Simulation summary

According to r2SCAN, SrCaO2 in R-3m has an ion-clamped dielectric constant of 3.54, an ε_0 − ε_∞ of 12.3, an optical refractive index of 1.88, a birefringence of 0.000, a sub-gap reflectivity R of 0.094 and an electronic polarisability of 6.75 Å³ per formula unit.

At the HSE06 level, double perovskite O6Sr2TaY shows an ion-clamped dielectric constant of 3.84, an optical refractive index of 1.96, a birefringence of 0.009, a sub-gap reflectivity R of 0.105 and an electronic polarisability of 16.3 Å³ per formula unit.

According to HSE06, Au2CaO8Sr4 in I4/mmm, No. 139 has an ion-clamped dielectric constant of 4.09, an optical refractive index of 2.02, a birefringence of 0.146, a sub-gap reflectivity R of 0.115 and an electronic polarisability of 26.6 Å³ per formula unit.

At the HSE06 level, BMg2O5Sc in Pbam, No. 55 shows an ion-clamped dielectric constant of 3.12, an optical refractive index of 1.77, a birefringence of 0.029, a sub-gap reflectivity R of 0.077 and an electronic polarisability of 8.89 Å³ per formula unit.